When ZnCd3S2Te2 in R3m, rhombohedral is calculated with optB88-vdW, the cell volume (hexagonal axes) is 709.1 Å³ and the number of formula units Z is 3. When Y3GeTe2 in P-3m1, trigonal is calculated with r²SCAN, the cell volume is 169.9 Å³ and the number of atoms in the cell is 6. We ran LDA on Ni2TiZrGe4 in P4mm, tetragonal and found that its cell volume is 116.4 Å³ and its number of formula units Z is 1. We ran PBEsol on FeMn in Pnma, orthorhombic and found that its cell volume (8 atoms) is 80.32 Å³ and its volume per atom is 10.04 Å³. When ordered Ge0.5Si0.5MoSb in P-4m2, tetragonal is calculated with r²SCAN+D3(BJ), the cell volume is 105.4 Å³, the number of atoms in the cell is 6 and the volume per atom is 17.57 Å³. We ran PBE on BaCsCl3 in Cmcm, orthorhombic and found that its cell volume (Z = 4) is 794.0 Å³. We ran PBEsol on VTiHf2O8 in Cm, monoclinic and found that its cell volume (24 atoms) is 310.2 Å³. We ran r²SCAN on potassium aluminium molybdate in P-3m1, trigonal and found that its cell volume (Z = 1) is 187.6 Å³ and its volume per atom is 15.63 Å³. When ordered Sc0.875In0.125N in I4/mmm, tetragonal is calculated with r²SCAN, the cell volume (32 atoms) is 369.4 Å³. We ran MACE-MPA-0 (machine-learned potential) on Co2SrAs2 in I4/mmm, tetragonal and found that its cell volume is 183.9 Å³, its number of atoms in the cell is 10 and its volume per atom is 18.39 Å³. We ran r²SCAN+rVV10 on Nd2LaNa3Te6 in C2/m, monoclinic and found that its cell volume is 798.0 Å³ and its number of atoms in the cell is 24. When K2Mn7Fe4O22H2 in P-1, triclinic is calculated with r²SCAN+U, the cell volume (Z = 2) is 753.3 Å³. When IrRuNa4O6 in C2, monoclinic is calculated with PBE, the cell volume is 278.4 Å³, the number of atoms in the cell is 24 and the volume per atom is 11.60 Å³. We ran PBEsol on InVNbC in P-3m1, trigonal and found that its cell volume (8 atoms) is 114.6 Å³. We ran rev-vdW-DF2 on germanous oxide in I4/m, tetragonal and found that its cell volume (Z = 8) is 278.9 Å³. When GeSb2Se4 in I-4m2, tetragonal is calculated with r²SCAN, the cell volume is 365.6 Å³ and the number of formula units Z is 2. We ran r²SCAN on TiIn2Ge in P63/mmc and found that its cell volume (Z = 2) is 171.7 Å³. We ran LDA on WCrP2I2 in P-6m2 and found that its cell volume (6 atoms) is 113.3 Å³. We ran MACE-MPA-0 (machine-learned potential) on Sc2Co3Au4 in Fmmm and found that its cell volume is 577.6 Å³ and its number of formula units Z is 4. When HgAt2 in Cmc21, orthorhombic is calculated with r²SCAN+D3(BJ), the cell volume (Z = 4) is 510.2 Å³. We ran MACE-MPA-0 (machine-learned potential) on L11 NiCu in R-3m and found that its cell volume (hexagonal axes) is 68.20 Å³, its number of atoms in the cell is 6 and its volume per atom is 11.37 Å³. When CoRu2Mo in Pmm2, orthorhombic is calculated with SevenNet-l3i5 (machine-learned potential), the cell volume is 108.6 Å³ and the number of formula units Z is 2. We ran PET-OMat-S+D3(BJ) (machine-learned potential) on ordered CdS0.5Te0.5 in P3m1, trigonal and found that its cell volume is 119.0 Å³ and its number of atoms in the cell is 4. We ran r²SCAN+rVV10 on ZnCsI3 in Cmc21, orthorhombic and found that its cell volume (Z = 4) is 839.2 Å³.